Calculated properties

With r2SCAN, we obtain for ScIrO3 [Pnma, #62] an atomic volume of 10.5 A^3/atom. Calculations on RbMgMoCl6 [P312, #149] with r2SCAN+U+rVV10 yield an E_above_hull of 14 meV/atom and a ρ of 2.67 g cm⁻³. Calculations on ScIr2Al2 [P4/mbm, #127] with r2SCAN yield an ε_2 at 3 eV excluding the intraband (Drude) term of 8.4 and an ε_2 at 5 eV excluding the intraband (Drude) term of 9.0. Calculations on Sr5Ga2 [C2/c, #15] with r2SCAN (remark: metallic, and in good metals electrons carry most of the heat) yield a Pugh's ratio B/G of 2.03, a longitudinal wave speed c_L of 3.09 km s⁻¹, a shear wave velocity of 1.69 km s⁻¹, a mean sound speed of 1.88 km s⁻¹, a Debye temperature of 163 K and a κ_min of 0.30 W/(m·K).